* C24H22Mn3N28 (space group C2): r²SCAN+rVV10 nearest-neighbour N–H distance 1.01 Å, nearest-neighbour C–H distance 1.08 Å, distance between nearest nitrogen atoms 1.15 Å, nearest-neighbour C–N distance 1.29 Å, nearest-neighbour Mn–N distance 2.11 Å
* Y4MgAgAl2 (space group R-3m): r²SCAN N_4d(E_F) of Y in states/(eV·Y atom) 1.20, N_4d(E_F) of Ag in states/(eV·Ag atom) 0.14, N_3p(E_F) of Al in states/(eV·Al atom) 0.12
* AgBiF4 (space group P4/mmm): r²SCAN root-mean-square displacement of Ag along one axis at 0 K 0.046 Å, root-mean-square displacement of Bi along one axis at 0 K 0.034 Å, root-mean-square displacement of F along one axis at 0 K 0.069 Å
* Rh2HfGe (space group I4/mmm): r²SCAN abs. cross section per particle volume (small sphere in water, 400–700 nm) 8.9 μm²/μm³, abs. cross section per particle volume (small sphere in water, 700–1350 nm) 3.3 μm²/μm³